Calculated properties

Crystal & Space group & Method & Formation energy [eV/atom] \\
\hline
orthorhombic LuTa3O9 & #62 & r2SCAN meta-GGA & -3.27 \\
rhombohedral CuGeF6 & #148 & r2SCAN meta-GGA & -2.31 \\